C16H12N2O in #2
functional: r²SCAN+rVV10
energy above the hull (EAH): 333 meV atom⁻¹
cohesive energy of the solid: 5.19 eV atom⁻¹
volumetric mass density: 1.39 g/cc